DFT results

ScAlGa (Imma) by PET-OMAD-S (machine-learned potential) => unit-cell volume (Z = 4) 206.3 Å³
tetragonal LaEu₃Fe₄C₄ (I4mm) by HSE06 (remark: doubtful: the cell isn't fully relaxed) => unit-cell volume (Z = 2) 410.1 Å³
cubic TaSTe (F-43m) by PW91 => unit-cell volume 1206 Å³, number of atoms in the cell 48, volume per atom 25.12 Å³
monoclinic NaAl₂S₃I (Cm) by GGA-PBEsol => unit-cell volume 366.5 Å³, number of formula units Z 2, volume per atom 26.18 Å³
Mg2IrPtCu4 (I4/mmm) by HSE06 => unit-cell volume (Z = 2) 218.5 Å³
trigonal V₂Ru (P-3m1) by GGA-PBEsol => unit-cell volume (6 atoms) 77.76 Å³, volume per atom 12.96 Å³
BiSbTe3 (R3m) by PET-MAD-S 1.6+D3(BJ) (machine-learned potential) => unit-cell volume (hexagonal axes, Z = 3) 508.8 Å³, volume per atom 33.92 Å³
rhombohedral La₂Ge₂S (R-3m) by LDA => unit-cell volume (hexagonal axes, 15 atoms) 349.1 Å³
Ti4Pt4SnSi3 (P-43m) by GGA-PBEsol => unit-cell volume 207.5 Å³, number of formula units Z 1
monoclinic SnSbSe (C2/m) by rev-vdW-DF2 => unit-cell volume 380.4 Å³, number of atoms in the cell 12
CaGe(SO4)3 (R3c) by r²SCAN => unit-cell volume (hexagonal axes) 1367 Å³, number of formula units Z 6, volume per atom 13.40 Å³
orthorhombic Zn₂InSiAs₄ (Fmm2) by r²SCAN => unit-cell volume (Z = 4) 742.3 Å³
orthorhombic TaTiSi₂ (Pmmm) by r²SCAN => unit-cell volume 60.09 Å³, number of formula units Z 1
GeBr5Cl (P1) by rev-vdW-DF2 => unit-cell volume 236.3 Å³, number of atoms in the cell 7
cubic BaSrLiRuO₆ (F-43m) by OFR2 => unit-cell volume (Z = 4) 489.3 Å³, volume per atom 12.23 Å³
hexagonal CaAl₃ (P6₃/mmc) by r²SCAN => unit-cell volume 168.3 Å³, number of formula units Z 2
LaTi3Si4 (Pm) by LDA => unit-cell volume 135.0 Å³, number of formula units Z 1
monoclinic FeCr₂Te₄ (C2/m) by r²SCAN => unit-cell volume 342.2 Å³, number of atoms in the cell 14
tetragonal InBP₂ (P-4m2) by PET-OMAD-S (machine-learned potential) => unit-cell volume (Z = 1) 70.15 Å³
Cr3Ni5 (Cmmm) by MEAM (force field) => unit-cell volume 180.3 Å³, number of atoms in the cell 16, volume per atom 11.27 Å³
KMgP (P4/nmm) by r²SCAN => unit-cell volume 149.2 Å³, number of atoms in the cell 6, volume per atom 24.87 Å³
orthorhombic CaLaRhPt (Amm2) by HISS => unit-cell volume (Z = 2) 187.4 Å³, volume per atom 23.42 Å³
tetragonal HfBiH (P4/nmm) by rev-vdW-DF2 => unit-cell volume (Z = 2) 110.6 Å³, volume per atom 18.44 Å³
trigonal Ce₂AgAuSn₂ (P3m1) by GGA-PBEsol => unit-cell volume 144.0 Å³, number of atoms in the cell 6